ordered SrNi$_2$Sn$_{1.5}$Ge$_{0.5}$ [P$\bar{4}$m2, no. 115]; DFT-r2SCAN; unit cell volume (10 atoms) 199.5 Å³
Li2SrPbP2 [P-3m1]; DFT-HSE06; unit cell volume (Z = 1) 127.5 Å³
Ga$_4$Se$_3$S [Cm, no. 8]; rVV10; volume of the conventional unit cell 396.9 Å³; number of formula units Z 2
MgZnSeTe [R3m]; BEEF-vdW; cell volume (hexagonal axes, 12 atoms) 346.3 Å³
Ti2MoAl [P4/mmm]; DFT-PBE; unit-cell volume 64.76 Å³; number of atoms in the cell 4
TaW3Mo2 [P4/mmm]; vdW-DF3-opt1; unit cell volume 95.63 Å³; number of formula units Z 1
Sc$_6$BN$_7$ [C2/m, no. 12]; DFT-PBEsol; volume of the conventional unit cell (Z = 2) 293.8 Å³; volume per atom 10.49 Å³
copper zinc vanadium oxide CuZnVO$_4$ [R3, no. 146]; r²SCAN+U+rVV10; unit cell volume (hexagonal axes) 1692 Å³; number of atoms in the cell 126; volume per atom 13.43 Å³